formula & theory & interlayer distance at the interface [Å] \\
\hline
Nb(110) on LiTaO3(11−20) (lithium niobate structure) & r2SCAN+rVV10 & 1.19 \\